{"formula": "Cu3InO6", "sg": "Cmmm, #65", "xc": "BEEF-vdW", "remark": "doubtful", "unit-cell volume (20 atoms) [Å³]": 221.7}
{"formula": "MgAl2S4", "sg": "Fd-3m", "xc": "r2SCAN", "volume of the unit cell (Z = 8) [Å³]": 1056}
{"formula": "cubic perovskite cesium metatantalate", "xc": "r2SCAN", "conventional cell volume [Å³]": 69.45, "number of atoms in the cell": 5, "volume per atom [Å³]": 13.89}
{"formula": "mullite-type PbAlO(BO3)", "xc": "BLYP", "cell volume V (Z = 4) [Å³]": 351.7, "volume per atom [Å³]": 12.56}
{"formula": "Sr2ZnO3", "sg": "P-3m1", "xc": "LDA", "cell volume (6 atoms) [Å³]": 82.05}
{"formula": "Rb4NaCe3Te8", "sg": "R-3m, #166", "xc": "r²SCAN+rVV10", "volume of the conventional unit cell (hexagonal axes) [Å³]": 1851, "number of atoms in the cell": 48}
{"formula": "Li2Ni3SbO8", "sg": "R-3m", "xc": "CHGNet 0.3.0 (machine-learned potential)", "volume of the conventional unit cell (hexagonal axes) [Å³]": 443.3, "number of formula units Z": 3}
{"formula": "Sr3PtP4", "sg": "Immm, #71", "xc": "r2SCAN", "cell volume V (Z = 2) [Å³]": 390.1}
{"formula": "W4S7Se", "sg": "Cm, #8", "xc": "GFN1-xTB (tight binding)", "volume of the conventional unit cell [Å³]": 414.3, "number of formula units Z": 2, "volume per atom [Å³]": 17.26}
{"formula": "Hf3TiO8", "sg": "I-42m, #121", "xc": "SevenNet-0 (machine-learned potential)", "unit cell volume [Å³]": 264.7, "number of atoms in the cell": 24}
{"formula": "CsHfO(BO3)", "sg": "P-62m, #189", "xc": "r2SCAN", "volume of the conventional unit cell [Å³]": 309.8, "number of atoms in the cell": 21, "volume per atom [Å³]": 14.75}
{"formula": "Sc4As3P", "sg": "Pm-3m", "xc": "PET-OMAD-S (machine-learned potential)", "unit cell volume [Å³]": 155.2, "number of atoms in the cell": 8}
{"formula": "BaOsSi", "sg": "P4/nmm, #129", "xc": "r2SCAN", "cell volume [Å³]": 176.5, "number of formula units Z": 2, "volume per atom [Å³]": 29.41}
{"formula": "BiAlTe3", "sg": "P21/m, #11", "xc": "HSE06", "unit cell volume (10 atoms) [Å³]": 380.7}
{"formula": "TaW2", "sg": "I4/mmm, #139", "xc": "PET-OMAD-S (machine-learned potential)", "volume of the conventional unit cell (6 atoms) [Å³]": 97.74, "volume per atom [Å³]": 16.29}
{"formula": "Ni3Au2CuSn2", "sg": "Pm", "xc": "r2SCAN", "conventional cell volume (8 atoms) [Å³]": 119.6}
{"formula": "AgPdP", "sg": "F-43m, #216", "xc": "r2SCAN", "cell volume [Å³]": 201.1, "number of atoms in the cell": 12}
{"formula": "AuCl3", "sg": "P21/c", "xc": "revPBE", "remark": "it relaxed far from the starting structure", "volume of the conventional unit cell (16 atoms) [Å³]": 844.8}
{"formula": "TiTaVCo3Ge2Bi", "sg": "Cm, #8", "xc": "r2SCAN", "unit cell volume [Å³]": 280.4, "number of atoms in the cell": 18}
{"formula": "BaLaTe2", "sg": "C2/m, #12", "xc": "PET-OMAD-S (machine-learned potential)", "cell volume [Å³]": 291.0, "number of atoms in the cell": 8, "volume per atom [Å³]": 36.38}
{"formula": "YTiO3", "sg": "Pm-3m, #221", "xc": "PBEsol", "cell volume V [Å³]": 56.70, "number of formula units Z": 1}
{"formula": "CdSiN2", "sg": "R3m, #160", "xc": "PBE", "volume of the conventional unit cell (hexagonal axes, Z = 3) [Å³]": 152.2}
{"formula": "YSc4GaN6", "sg": "Cmmm", "xc": "r2SCAN", "unit cell volume (Z = 2) [Å³]": 281.5, "volume per atom [Å³]": 11.73}
{"formula": "KTlInTaSe4", "sg": "I222, #23", "xc": "PET-OMAD-S (machine-learned potential)", "unit cell volume (Z = 2) [Å³]": 476.3}